DFT results

1. FeCo4As4 (iron cobalt arsenide) (space group No. 87): r2SCAN incompressibility 120 GPa
2. intermetallic GdAu (space group No. 63): r2SCAN incompressibility 85 GPa
3. Cs2MgP2O6 (space group R-3m): r²SCAN+rVV10 incompressibility 80 GPa
4. ordered Mg2.5Zn0.5N2 (space group No. 59): r2SCAN incompressibility 123 GPa
5. intermetallic TiFeIrAl (space group No. 216): r2SCAN incompressibility 231 GPa
6. CdS2O3·2H2O (space group No. 14): r²SCAN+rVV10 incompressibility 34 GPa
7. LiZrNiGa (space group F-43m): r2SCAN incompressibility 124 GPa
8. YRhO3 (yttrium rhodium oxide) (space group No. 62): r2SCAN incompressibility 206 GPa